First-principles data

Al2 Ni5 Zr1 [No. 139] | DFT-r2SCAN | unscreened plasma energy of free electrons 3.52 eV | least unscreened plasma energy over polarisations 2.64 eV | lowest plasmon 17.19 eV | sunlight absorbed by an opaque piece 43 % | daylight through a 10 nm film 16 % | width of hyperbolic range 0.00 eV
TaNiSe3 [P21/m] | r²SCAN+rVV10 | unscreened plasma energy of free electrons 2.24 eV | least unscreened plasma energy over polarisations 1.42 eV | lowest plasmon 20.09 eV | sunlight absorbed by an opaque piece 60 % | daylight through a 10 nm film 40 % | width of hyperbolic range 0.00 eV
SrMg2Pt [Cmcm] | DFT-r2SCAN | unscreened plasma energy of free electrons 4.28 eV | least unscreened plasma energy over polarisations 3.48 eV | lowest plasmon 7.48 eV | plasmonic quality −ε1/ε2 at 633 nm 0.96 | sunlight absorbed by an opaque piece 34 % | daylight through a 10 nm film 41 %
Rh1 Sc1 Zr4 [No. 12] | DFT-r2SCAN | unscreened plasma energy of free electrons 2.70 eV | least unscreened plasma energy over polarisations 2.42 eV | lowest plasmon 9.41 eV | plasmonic quality −ε1/ε2 at 633 nm 0.15 | sunlight absorbed by an opaque piece 39 % | daylight through a 10 nm film 20 %